ordered Sn1.5Ge1.5Pb2 in R3m by HSE06 → computed energy band gap 0.00 eV
WMo2O6 in P42/mnm by r2SCAN+U → incompressibility 219 GPa
2H-WS2 in P63/mmc, interstitial cobalt atom by r2SCAN+rVV10 with HSE06 band edges → number of unpaired electrons (q = +1) 2, number of unpaired electrons (q = 0) 1, number of unpaired electrons (q = -1) 0.00
AgAuRu2Se5 in Pca21 by r2SCAN+rVV10 → mass density 8.99 g/cm^3, signed distance to the hull of all other phases (positive above) 83 meV per atom, cohesive energy per atom 4.08 eV atom⁻¹, total density of states (TDOS) at EF 0.16 per eV per atom